First-principles data

Formula & Space group & Method & Remark & Result \\
\hline
Th₂Ga & I4/mcm, no. 140 & r2SCAN+SOC & - & unit cell volume (12 atoms) 332.2 Å³ \\
La₅Cu₂Ag₅ & C2/m, no. 12 & r2SCAN & - & unit cell volume 619.7 Å³; number of atoms in the cell 24 \\
Mn₂IrO₄ & P2/m, no. 10 & PBEsol & - & unit cell volume 75.51 Å³; number of atoms in the cell 7; volume per atom 10.79 Å³ \\
AlB3N4 & Amm2 & GFN1-xTB (tight binding) & - & unit cell volume (16 atoms) 122.3 Å³ \\
PbSb2O6 & P-31m & LDA & - & unit cell volume 128.4 Å³; number of atoms in the cell 9; volume per atom 14.26 Å³ \\
HfZr₃Mo₂Si₄ & Amm2, no. 38 & PET-OMat-S (machine-learned potential) & - & unit cell volume 341.3 Å³; number of atoms in the cell 20 \\
Ti₄MoAl₃ & I4/mmm, no. 139 & PET-OMAD-S (machine-learned potential) & - & unit cell volume (Z = 2) 249.8 Å³ \\
GaBiS₂ & P2/c, no. 13 & PET-OMat-S (machine-learned potential) & - & unit cell volume 186.8 Å³; number of formula units Z 2; volume per atom 23.34 Å³ \\
Cd2AsCl2 & P21/c & r2SCAN & - & unit cell volume (20 atoms) 522.2 Å³ \\
Zr₂PdAu₃Al₂ & P3m1, no. 156 & HSE06 & - & unit cell volume 144.3 Å³; number of formula units Z 1 \\
Ir₃Cu & Pmmm, no. 47 & rMS-RPBEl & - & unit cell volume (Z = 1) 53.79 Å³; volume per atom 13.45 Å³ \\
YIn3AlN5 & R3m & HISS & - & unit cell volume (hexagonal axes, 30 atoms) 441.4 Å³ \\
AuSnBi & F-43m, no. 216 & r2SCAN+SOC & - & unit cell volume 327.7 Å³; number of atoms in the cell 12 \\
ErOF & P2₁/c, no. 14 & r2SCAN & - & unit cell volume 162.8 Å³; number of formula units Z 4 \\
SnSi₄CGe₄ & R3m, no. 160 & PBEsol & - & unit cell volume (hexagonal axes) 627.6 Å³; number of atoms in the cell 30 \\
InGa₂Al₃As₄BiSb & Cm, no. 8 & r2SCAN & - & unit cell volume 627.4 Å³; number of atoms in the cell 24 \\
MnScTiO₄ & Cmc2₁, no. 36 & r2SCAN+U & - & unit cell volume (Z = 4) 301.8 Å³; volume per atom 10.78 Å³ \\
Hf4PdZn & Cmmm & MACE-MPA-0 (machine-learned potential) & - & unit cell volume 235.7 Å³; number of formula units Z 2 \\
Sb₃B₅As₈ & Pm, no. 6 & PBE & - & unit cell volume 343.6 Å³; number of atoms in the cell 16 \\
α-quartz SiO₂ & - & BKS (force field) & - & unit cell volume 114.5 Å³; number of formula units Z 3; volume per atom 12.72 Å³ \\
V₄SiC₂S & P-6m2, no. 187 & PET-OMat-S (machine-learned potential) & - & unit cell volume 90.73 Å³; number of atoms in the cell 8 \\
MgHfRuPt & F-43m, no. 216 & HSE06 & - & unit cell volume (16 atoms) 257.6 Å³ \\
NiBr2 & R-3m & LDA & - & unit cell volume (hexagonal axes, Z = 3) 191.6 Å³ \\
Ni₃Rh₃Al₂ & Pmmm, no. 47 & HSE06 & doubtful & unit cell volume 101.3 Å³; number of formula units Z 1 \\